Calculated properties

Task: estimate the r2SCAN+U result for CrAmCmHfO6 in F-43m.
Answer: formation energy relative to the convex hull 172 meV per atom, density 10.76 g cm⁻³, total magnetization 3 μB per formula unit and ΔEf with SOC -3.147 eV/atom

Q: What does r2SCAN+rVV10 give for AlPoCl in Pnnm?
A: The formation energy relative to the convex hull is 5 meV per atom, the E_coh is 3.47 eV/atom, the density is 4.88 g cm⁻³ and the ΔEf with SOC is -0.899 eV/atom.

Task: estimate the DFT-r2SCAN result for MgZrO3 in R-3.
Answer: formation energy relative to the convex hull 70 meV per atom, E_coh 6.55 eV/atom and density 4.68 g cm⁻³

Q: What does r2SCAN+U give for MnSc3O7 in P2_1?
A: The formation energy relative to the convex hull is 97 meV per atom and the density is 4.27 g cm⁻³.